First-principles data

Q: What does r2SCAN+rVV10 give for BaTlO6I (P312, #149)?
A: The unit-cell volume (Z = 1) is 148.3 Å³.

Task: estimate the PET-OMat-S (machine-learned potential) result for UPtIn (P-62m, #189) (remark: doubtful: it relaxed to a cell whose proportions differ from the given one's by over 8%).
Answer: unit-cell volume (Z = 3) 198.3 Å³